According to rev-vdW-DF2, monoclinic Co₂Ga₄GeMg [P2, #3] has a formation energy of -0.23 eV per atom.

At the PET-OMat (a learned potential that was trained on PBE), at its own relaxed structure and not DFT's level, rock-salt NSc [Fm3̄m, #225] shows a formation energy of -1.91 eV per atom. Experiment gives it a formation enthalpy of -285 kJ/mol (298 K).

At the r2SCAN level, monoclinic Ca₂Ir₂Si [C2/c, #15] shows a formation energy of -0.81 eV per atom.

At the HSE06 level, orthorhombic CuRh₂Zn₃ [Cmmm, #65] shows a formation energy of -0.49 eV per atom.

According to LDA, Sr2IrPt3Tl4 [P-4m2] (remark: doubtful: it includes the strain energy of another functional's geometry) has a formation energy of -0.28 eV per atom.

According to r2SCAN, monoclinic BaPbS₄ [C2, #5] has a formation energy of -1.01 eV per atom.

At the r2SCAN+U+rVV10 level, trigonal Br₉Cr₂Cs₃Rb [P3̄m1, #164] shows a formation energy of -1.54 eV per atom.

At the r2SCAN level, tetragonal Ni₃Pd₁₂Zn [P4/mmm, #123] shows a formation energy of -0.06 eV per atom.

At the r2SCAN+rVV10 level, a chemically disordered alloy of Bi₆Sb₂Te₉ [R3̄m, #166] shows a formation energy of -0.21 eV per atom.

According to r2SCAN, triclinic Cu₃MoO₆ [P1̄, #2] has a formation energy of -1.20 eV per atom.

At the r2SCAN level, Sc6Mg5Bi [Cmmm] shows a formation energy of -0.16 eV per atom.

At the r2SCAN level, monoclinic C₃Ti₅V [C2/m, #12] shows a formation energy of -0.70 eV per atom.

At the optB88-vdW level, CaAu4Sb2 [R-3m] shows a formation energy of -0.23 eV per atom.

According to r2SCAN, tetragonal InIrMg [P4₂/mmc, #131] has a formation energy of -0.41 eV per atom.

At the OFR2 level, orthorhombic MgSeTe₂Zn₂ [Imm2, #44] (remark: doubtful: it includes the strain energy of another functional's geometry) shows a formation energy of -0.73 eV per atom.

At the HSE06 level, irarsite (AsIrS) [P2₁3, #198] shows a formation energy of -0.78 eV per atom.